Computed values

Bi4O5Se (C2/c, #15) by r2SCAN+rVV10 → total magnetic moment per formula unit 0.00 μB
Rb3Sr2NpSe6 (C2/m, #12) by r2SCAN+rVV10 → magnetic moment per formula unit 0.00 μB
ZnBeSe2 (I-42d) by HSE06 → total magnetic moment per formula unit 0.00 μB
InNbRuS5 (I-4, #82) by r2SCAN+rVV10 → total magnetic moment per formula unit 0.00 μB
YMn6Ge6 (P6/mmm, #191) by PBEsol (remark: other calculations of this phase find no net moment) → total magnetic moment per formula unit 11.27 μB
SrNi2C2 (Pbam, #55) by r2SCAN → magnetic moment per formula unit 0.00 μB
NdNi2Si (Cmcm, #63) by r2SCAN (remark: 4f moments left out) → total magnetic moment 0.00 μB per formula unit
La4PoO4Se (P4/mmm) by r2SCAN → magnetic moment per formula unit 0.00 μB